Calculated properties

Formula & Space group & Theory & Result \\
\hline
monoclinic Ag2 Au2 Ga3 & C2/m & r²SCAN & interband imaginary permittivity ε″ at 0.5 eV 69; interband imaginary permittivity ε″ at 0.75 eV 56; interband imaginary permittivity ε″ at 1 eV 51; interband imaginary permittivity ε″ at 1.25 eV 45; interband imaginary permittivity ε″ at 1.5 eV 34; interband imaginary permittivity ε″ at 2 eV 22 \\
Y3PdAg2In3 & P-62m & r²SCAN & interband imaginary permittivity ε″ at 3 eV 15; interband imaginary permittivity ε″ at 5 eV 6.6 \\